compound, symmetry, method, vibrational Helmholtz energy A_vib at 50 K [meV atom⁻¹], vibrational Helmholtz energy A_vib at 100 K [meV atom⁻¹], vibrational Helmholtz energy A_vib at 200 K [meV atom⁻¹], vibrational Helmholtz energy A_vib at 298 K [meV atom⁻¹], vibrational Helmholtz energy A_vib at 600 K [meV atom⁻¹], vibrational Helmholtz energy A_vib at 1000 K [meV atom⁻¹]
RhSnTe, P21/c, DFT (r2SCAN), 27, 22, 2, -31, -173, -421